Q: What does r2SCAN+rVV10 give for K2HfBr4Cl2 (space group C2/m)?
A: The Hf–Cl nearest-neighbor distance is 2.43 Å, the Hf–Br nearest-neighbor distance is 2.61 Å and the K–Cl nearest-neighbor distance is 3.15 Å.

Task: estimate the r²SCAN result for Ag₂AlF₆Tl (space group R3̄).
Answer: VB1–VB2 splitting 0.00 eV